Task: estimate the DFT-HSE06 result for a lanthanum–lanthanum defect pair (La<sub>Hf</sub>–La<sub>Hf</sub>) in HfZrO<sub>4</sub> in Pc (ordered alloy structure) (remark: La_Hf–La_Hf(-2) can rearrange into a lower defect; La_Hf–La_Hf can rearrange into a lower defect).
Answer: complex binding energy for La<sub>Hf</sub><sup>-</sup> + La<sub>Hf</sub><sup>-</sup> -> (La<sub>Hf</sub>–La<sub>Hf</sub>)<sup>2-</sup> (energy released on pairing) -0.26 eV

Q: What does DFT-r2SCAN give for Si<sub>2</sub>Se<sub>3</sub>O in C2?
A: The hole conductivity effective mass (directional harmonic mean) is 1.071 m_0 and the highest Γ-point phonon frequency of the simulation cell is 944.6 cm^-1.

Q: What does PET-OMat-S (machine-learned potential) give for SnGe<sub>4</sub> in Imma (remark: without LO-TO splitting)?
A: The highest Γ-point phonon frequency is 260 cm^-1.

Task: estimate the DFT-HSE06 result for RbU(SO4)2 in P63/mmc.
Answer: computed E<sub>g</sub> 3.30 eV

Q: What does r²SCAN+rVV10 give for Sc7Ni2Te2 in Imm2 (+1.5% uniaxial strain along [100])?
A: The atomic volume is 21.4 Å³/atom.

Task: estimate the r²SCAN+rVV10 result for C<sub>12</sub>H<sub>20</sub>AuF<sub>6</sub>N<sub>4</sub>Sb in P-1.
Answer: distance to the convex hull 200 meV per atom, cohesion energy 4.38 eV atom⁻¹, ρ 2.59 g/cm³ and formation energy per atom including spin-orbit coupling -0.508 eV atom⁻¹

Task: estimate the DFT-r2SCAN result for Na<sub>2</sub>CuAs in Cmcm (ε_[001] = -2%, uniaxial).
Answer: atomic volume 20.5 Å³/atom

Q: What does WC give for B<sub>4</sub>AlSb<sub>3</sub>As<sub>2</sub> in Imm2 (+2.25% uniaxial deformation along [001], cell otherwise fixed)?
A: The N(E) within ~0.2 eV of E<sub>F</sub> is 0.074 states/eV per atom.

Task: estimate the DFT-r2SCAN result for Y<sub>4</sub>In<sub>2</sub>O in I4/mmm.
Answer: total magnetic moment per atom 0.00 μ_B/atom

Q: What does HSE06 with r²SCAN's spin-orbit shift give for BiTeI/antimonene bilayer (remark: unreliable, as it has next to no gap)?
A: The computed bandgap of antimonene is 1.47 eV and the computed bandgap of BiTeI is 1.17 eV.

Task: estimate the r²SCAN+U result for LiGdMnO<sub>3</sub> in Cmcm.
Answer: d<sub>NN</sub>(Li–O) 1.96 Å, d<sub>NN</sub>(Gd–O) 2.26 Å and d<sub>NN</sub>(Mn–O) 2.33 Å

Task: estimate the GW (G0W0 from HSE06) result for HgCdSe<sub>2</sub> in P3m1.
Answer: computed E<sub>g</sub> 0.81 eV

Q: What does HSE06 + spin-orbit coupling give for holes in CuScTe2 in R3m?
A: The Seebeck coefficient (1e+18 cm⁻³ doping, 900 K) is 71 μV/K, the Seebeck coefficient (1e+19 cm⁻³ doping, 900 K) is 188 μV/K and the Seebeck coefficient (1e+20 cm⁻³ doping, 900 K) is 156 μV/K.

Q: What does DFT-r2SCAN give for BaAg<sub>5</sub>Al<sub>7</sub> in Imm2?
A: The per-atom electron population of the occupied Ba(5p) states is 5.9, the barium 5p band centre (filled states only, Fermi level at zero) is -13.37 eV, the per-atom electron population of the occupied Ag(4d) states is 9.7, the silver 4d band centre (filled states only, Fermi level at zero) is -5.74 eV, the per-atom electron population of the occupied Al(3p) states is 2.4 and the aluminum 3p band centre (filled states only, Fermi level at zero) is -3.59 eV.

Task: estimate the DFT-r2SCAN result for Y5Mg in Cm.
Answer: E<sub>form</sub> 0.01 eV atom⁻¹

Q: What does r²SCAN+rVV10 with HSE06 band edges give for nitrogen incorporated on the sulfur sublattice in RbDyS<sub>2</sub> in R-3m (at the chemical potential limit most favorable to the defect)?
A: The E<sub>form</sub> at the VBM (q = +3) is 1.48 eV, the E<sub>form</sub> at the VBM (q = +2) is 0.90 eV, the E<sub>form</sub> at the VBM (q = 0) is 2.38 eV and the E<sub>form</sub> at the VBM (q = -1) is 3.21 eV.